Calculated properties

formula, symmetry, system, functional, remark, result, measured
W2MoSi6, C222, -, DFT-r2SCAN, -, energy above the convex hull 57 meV per atom; cohesive energy of the solid 5.82 eV/atom; electronic density of states at the Fermi level N(EF) 0.008 per eV per atom; Sommerfeld constant without mass enhancement 0.162 mJ/(mol K²); calculated density 8.75 g/cm^3; spin-orbit-corrected formation energy per atom -0.291 eV/atom, -
GaAl4As2Sb3, I-4m2, -, DFT-r2SCAN, -, lowest zone-center optical phonon frequency (negative if imaginary) 56.65 cm⁻¹; direction-averaged CLTE at 300 K 4.429 10⁻⁶/K; Grüneisen constant γ at 300 K 0.582; constant-pressure heat capacity at 300 K 227.2 J/(mol K); standard entropy at 298.15 K 320.3 J/(mol K), -
HfNbIn2, P4/mmm, -, DFT-r2SCAN, -, energy above the convex hull 30 meV per atom; cohesive energy of the solid 4.57 eV/atom; electronic density of states at the Fermi level N(EF) 0.44 per eV per atom; Sommerfeld constant without mass enhancement 4.16 mJ/(mol K²); calculated density 10.24 g/cm^3; spin-orbit-corrected formation energy per atom -0.173 eV/atom, -
PuZr2N4, Cmcm, -, DFT-r2SCAN, -, energy above the convex hull 0.0 meV per atom; cohesive energy of the solid 6.51 eV/atom; electronic density of states at the Fermi level N(EF) 0.10 per eV per atom; Sommerfeld constant without mass enhancement 1.75 mJ/(mol K²); calculated density 8.83 g/cm^3; spin-orbit-corrected formation energy per atom -1.713 eV/atom, -
WVS4, Pmma, "sheet, 1 layer", PBEsol+DMFT, -, γ 7.788 mJ/(mol K²), -
CaLa4As5, Immm, -, r2SCAN+rVV10, -, energy above the convex hull 66 meV per atom; cohesive energy of the solid 5.10 eV/atom; electronic density of states at the Fermi level N(EF) 0.60 per eV per atom; Sommerfeld constant without mass enhancement 14.2 mJ/(mol K²); calculated density 5.55 g/cm^3, -
Sr2AgRhO5, Cmcm, -, DFT-r2SCAN, -, energy above the convex hull 72 meV per atom; cohesive energy of the solid 4.61 eV/atom; electronic density of states at the Fermi level N(EF) 0.32 per eV per atom; Sommerfeld constant without mass enhancement 6.84 mJ/(mol K²); calculated density 6.55 g/cm^3, -
Y3RuO7, C2221, -, "harmonic phonons (r2SCAN, with PBEsol+U's Born charges)", -, high-to-low edge ratio of the lowest-lying vibrational band gap at the r2SCAN level (1 if no gap opens) 1; r2SCAN ZPE 62.9 meV per atom; r2SCAN phonon entropy Sph(298 K) 220 J/(mol K); CV(298 K) from r2SCAN harmonic phonons 216 J/(mol K), -
amorphous Al0.6Si0.25Sc0.15O0.65N0.65, -, -, r2SCAN+rVV10, a learned potential made the glass, lattice vibrational entropy at 300 K 1.54 k_B per atom; ZPE 93.9 meV per atom, -
CoF2, Fm-3m, -, "harmonic phonons (r2SCAN+U, with PBEsol+U's Born charges)", -, harmonic isochoric heat capacity at 298 K from r2SCAN with a Hubbard U correction 63.9 J/(mol K), CoF2 (P42/mnm): heat capacity = 68.9 J/(mol K) (298 K)
BeSiP2, I-42d, -, "r2SCAN, harmonic", -, high-to-low edge ratio of the lowest-lying vibrational band gap at the r2SCAN level (1 if no gap opens) 1.14; r2SCAN ZPE 71.0 meV per atom; r2SCAN phonon entropy Sph(298 K) 64.4 J/(mol K), -
TaMoS4, Pmma, "two-dimensional crystal, 2-layer slab", PBEsol+DMFT, -, γ 5.850 mJ/(mol K²), -
Zr, R-3m, spin-orbit: if heavy, r2SCAN with the coupling to phonons, -, Sommerfeld constant from r2SCAN with any spin-orbit coupling correction included 6.65 mJ/(mol K²), "Zr (P63/mmc): Sommerfeld coefficient = 2.8 mJ/(mol K²) (normal state, high-purity sample, low-temperature calorimetry)"
Ag4Al5, C2/m, -, DFT-r2SCAN, -, energy above the convex hull 53 meV per atom; cohesive energy of the solid 3.26 eV/atom; electronic density of states at the Fermi level N(EF) 0.32 per eV per atom; Sommerfeld constant without mass enhancement 6.84 mJ/(mol K²); calculated density 6.35 g/cm^3, -
VFeCoPt, Pmmm, -, PBEsol+DMFT, -, γ 16.520 mJ/(mol K²), -
Ti3VC2P2, P-3m1, -, PBEsol+DMFT, -, γ 9.784 mJ/(mol K²), -
TiPdSi, P-6m2, on the lattice of ScPdSi, PBEsol+DMFT, -, γ 8.775 mJ/(mol K²), -
Sc12MgCo6, Im-3, -, DFT-r2SCAN, -, energy above the convex hull 89 meV per atom; cohesive energy of the solid 4.24 eV/atom; electronic density of states at the Fermi level N(EF) 0.92 per eV per atom; Sommerfeld constant without mass enhancement 41.2 mJ/(mol K²); calculated density 4.13 g/cm^3, -
HfZrTiNi2Pd2As4, Pm, -, DFT-r2SCAN, -, energy above the convex hull 21 meV per atom; cohesive energy of the solid 4.98 eV/atom; electronic density of states at the Fermi level N(EF) 0.11 per eV per atom; Sommerfeld constant without mass enhancement 2.9 mJ/(mol K²); calculated density 8.62 g/cm^3; spin-orbit-corrected formation energy per atom -0.820 eV/atom, -
La4MgGa, Pm, -, DFT-r2SCAN, -, energy above the convex hull 84 meV per atom; cohesive energy of the solid 3.59 eV/atom; electronic density of states at the Fermi level N(EF) 0.89 per eV per atom; Sommerfeld constant without mass enhancement 12.54 mJ/(mol K²); calculated density 5.93 g/cm^3, -
Nb4GaC3, P63/mmc, -, DFT-r2SCAN, -, energy above the convex hull 0.0 meV per atom; cohesive energy of the solid 7.09 eV/atom; electronic density of states at the Fermi level N(EF) 0.28 per eV per atom; Sommerfeld constant without mass enhancement 5.28 mJ/(mol K²); calculated density 7.69 g/cm^3, -
TiCrP8, C2, -, PBEsol+DMFT, -, γ 19.62 mJ/(mol K²), -
Ti2Ni5Pd, I4/mmm, -, PBEsol+DMFT, -, γ 7.136 mJ/(mol K²), -
Rh3AsP, I212121, -, PBEsol+DMFT, -, γ 6.325 mJ/(mol K²), -